Within r²SCAN+rVV10 shifted to the HSE06 gap, CaNaBr3 in #148 is found to have an index of refraction at 589 nm for light polarized perpendicular to the c-axis of 1.76 and a c-axis refractive index at 589 nm of 1.75.